| crystal | symmetry | experiment | theory | energy above hull [meV/atom] | cohesive energy [eV/atom] | density [g/cm³] |
|---|---|---|---|---|---|---|
| monoclinic silicon(IV) selenide (SiSe₂) | P2₁/c | SiSe2 (phase not stated): cohesive energy = 3.61 eV per atom (heats of formation), density = 3.665 g/cm³ | r2SCAN+rVV10 | 0.0 | 3.91 | 3.65 |